Simulation summary

r²SCAN + SOC predicts that K2SeF6 [P-3m1] has a spin-splitting energy ΔE (VB) of 0.00 meV, a coefficient α of the SOC-induced valence-band spin splitting of 0.00 eV Å, a CB spin splitting of 0.00 meV and a spin-splitting coefficient α_CB of 0.00 eV Å.
r²SCAN gives Fe2NiB [I-4] a crystal density of 7.79 g/cm³, a ΔE vs. competing phases of 61 meV atom⁻¹, a cohesive energy of the solid of 5.20 eV per atom and a N(E_F) of 0.60 per eV per atom.
r²SCAN gives CsCl-type TmTl a wavelength of the dip in R(λ) of 700 nm and a reflectance at the dip minimum of 60 %.
r²SCAN gives LaScMoO6 [P312] a theoretical VBM–CBM gap of 2.94 eV.